DFT results

formula, space group, theory, magnetic moment per formula unit [μB]
ScGa4N5, Cmc21, r2SCAN, 0.00
Y6IrSi2, P-62m, r2SCAN, 1.52